Calculations on the 193Ir Mössbauer spectrum of hexagonal close-packed iridium with DFT-r2SCAN yield a δ(Ir) relative to metallic Ir of -0.08 mm/s. With DFT-r2SCAN, we obtain for the 193Ir Mössbauer spectrum of SnIrNiZr (F4̄3m, No. 216) a δ(Ir) relative to metallic Ir of 0.47 mm/s and a quadrupole splitting (QS) at the Ir site of 0.00 mm/s. With DFT-r2SCAN, we obtain for the 193Ir Mössbauer spectrum of Mo2CoIr (Pmm2) a δ(Ir) relative to metallic Ir of 1.50 mm/s. Calculations on the 193Ir Mössbauer spectrum of CuIrHfMg (F4̄3m, No. 216) with DFT-r2SCAN yield a δ(Ir) relative to metallic Ir of 1.92 mm/s and a quadrupole splitting (QS) at the Ir site of 0.00 mm/s. Calculations on the 193Ir Mössbauer spectrum of IrNbHf₂ (P4/mmm, No. 123) with DFT-r2SCAN yield a δ(Ir) relative to metallic Ir of 1.31 mm/s. With DFT-r2SCAN, we obtain for the 193Ir Mössbauer spectrum of Zn₄Ir (I4/m, No. 87) a δ(Ir) relative to metallic Ir of -0.64 mm/s. With DFT-r2SCAN, we obtain for the 193Ir Mössbauer spectrum of Sc8IrGa3 (P63mc) a δ(Ir) relative to metallic Ir of 2.54 mm/s. With DFT-r2SCAN, we obtain for the 193Ir Mössbauer spectrum of ZnIr₂Sc₄ (R3̄m, No. 166) a δ(Ir) relative to metallic Ir of 2.43 mm/s. With DFT-r2SCAN, we obtain for the 193Ir Mössbauer spectrum of In₄IrMg (I4/mcm, No. 140) a δ(Ir) relative to metallic Ir of -0.63 mm/s. Calculations on the 193Ir Mössbauer spectrum of ZnIrHf₂ (P4/mmm, No. 123) with DFT-r2SCAN yield a δ(Ir) relative to metallic Ir of 1.57 mm/s.